Calculated properties

Calculations on a Mg atom occupying a Ca lattice site in tricalcium phosphate [R3̄m, No. 166] (3a site, fractional coordinates 0, 0, 0, growth limit where the defect forms most readily) with r2SCAN with HSE06 band edges yield a midgap formation energy of 1.03 eV. With r2SCAN with HSE06 band edges, we obtain for Bi vacancy in Bi6ZnO7(PO4)2 [C2] (site 4c at 0.07 1.01 0.92, in the growth that favours it most) (remark: further charges may be stable) a midgap formation energy of 2.21 eV. Calculations on an Er atom occupying a Cu lattice site in wurtzite-stannite CZTS (optimal growth conditions for forming the defect) with r2SCAN with HSE06 band edges (remark: further charges may be stable) yield a midgap formation energy of 2.29 eV. Calculations on a S vacancy defect in Ag₂HgGeS₄ [I4̄2m, No. 121] (optimal growth conditions for forming the defect) with r2SCAN with HSE06 band edges yield a midgap formation energy of 1.32 eV. With r2SCAN+rVV10 with HSE06 band edges, we obtain for antisite Al on the Ga sublattice in ordered Ga₀.₂₅Al₀.₇₅Sb [P4̄3m, No. 215] (optimal growth conditions for forming the defect) a midgap formation energy of 0.00 eV. Calculations on Ba vacancy in tetragonal BaTiO3 [P4mm] (in the growth that favours it most) with r2SCAN with HSE06 band edges (remark: By its imaginary polar vibration the perfect crystal would distort at 0 K, and these numbers are for the undistorted form) yield a midgap formation energy of 1.46 eV. With r2SCAN with HSE06 band edges, we obtain for Cu vacancy in Y3Cu3Sb4 [I-43d] (in the growth that favours it most) a midgap formation energy of 0.34 eV. Calculations on a Mn atom occupying an Y lattice site in yttrium carbodiimide [R3̄c, No. 167] (host decomposition products as atomic reservoirs) with r2SCAN with HSE06 band edges yield a midgap formation energy of 1.83 eV. Calculations on a F atom occupying an O lattice site in ordered In₁.₅Ga₀.₅O₃ [Ia3̄, No. 206] (optimal growth conditions for forming the defect) with r2SCAN with HSE06 band edges (remark: further charges may be stable) yield a midgap formation energy of -1.42 eV. With r2SCAN with HSE06 band edges, we obtain for a Be atom occupying a B lattice site in Ba₃Al(BO₃)₃ [R3̄, No. 148] (optimal growth conditions for forming the defect) a midgap formation energy of 0.46 eV. With r2SCAN with HSE06 band edges, we obtain for H in an interstitial position in strontium peroxide [C2/c, No. 15] (host decomposition products as atomic reservoirs) a midgap formation energy of 0.27 eV. Calculations on interstitial Ni in alpha-GeTe [R3m] (in the growth that favours it most) with r2SCAN+rVV10 with HSE06 band edges yield a midgap formation energy of 1.27 eV. With r2SCAN with HSE06 band edges, we obtain for a Mg vacancy defect in MgZn₂N₂ [P3̄m1, No. 164] (host decomposition products as atomic reservoirs) (remark: further charges may be stable) a midgap formation energy of 0.99 eV. With r2SCAN with HSE06 band edges, we obtain for Cu vacancy in Cu2MgSiS4 [Pmn21] (in the growth that favours it most) a midgap formation energy of 0.03 eV. Calculations on an O vacancy defect in Bi₂(SO₄)(TeO₃)₂ [C2/c, No. 15] (Wyckoff position 8f (0.08, 0.01, 0.3), at the chemical potential limit most favorable to the defect) with r2SCAN with HSE06 band edges (remark: further charges may be stable; From another starting structure this defect rearranged the whole cell, so a lower form exists, its energies are upper limits, and its levels may be wrong) yield a midgap formation energy of 1.05 eV. With r2SCAN with HSE06 band edges, we obtain for a Ti atom occupying a Ta lattice site in Sr₂CoTaO₆ [Fm3̄m, No. 225] (optimal growth conditions for forming the defect) (remark: further charges may be stable) a midgap formation energy of 0.24 eV. With r2SCAN+rVV10 with HSE06 band edges, we obtain for a Fe atom occupying a Mo lattice site in 3R-molybdenum diselenide (optimal growth conditions for forming the defect) a midgap formation energy of 1.57 eV. With r2SCAN with HSE06 band edges, we obtain for a Ni atom occupying a Mg lattice site in Ag₂MgSiSe₃S [Cm, No. 8] (optimal growth conditions for forming the defect) a midgap formation energy of 0.40 eV. With r2SCAN+rVV10 with HSE06 band edges, we obtain for a Hg self-interstitial in ordered Hg₀.₇₅Cd₀.₂₅S [Pmn2₁, No. 31] (optimal growth conditions for forming the defect) (remark: further charges may be stable) a midgap formation energy of 0.73 eV. Calculations on In vacancy in InAlP2 [P-4m2] (in the growth that favours it most) with r2SCAN with HSE06 band edges yield a midgap formation energy of 3.33 eV. With r2SCAN+rVV10 with HSE06 band edges, we obtain for Pb on Tl's site in TlBiTe2 [R-3m] (in the growth that favours it most) (remark: further charges may be stable) a midgap formation energy of 0.13 eV. With r2SCAN with HSE06 band edges, we obtain for a F atom occupying an O lattice site in LaBiCu₂O₂S₂ [P4mm, No. 99] (optimal growth conditions for forming the defect) (remark: further charges may be stable) a midgap formation energy of 0.67 eV. With r2SCAN+rVV10 with HSE06 band edges, we obtain for a Nd atom occupying a Zn lattice site in ordered Mg₀.₅Zn₀.₅Se [P3m1, No. 156] (optimal growth conditions for forming the defect) a midgap formation energy of 0.80 eV. With r2SCAN with HSE06 band edges, we obtain for Sr vacancy in SrMgGe [Pnma] (in the growth that favours it most) a midgap formation energy of 1.15 eV.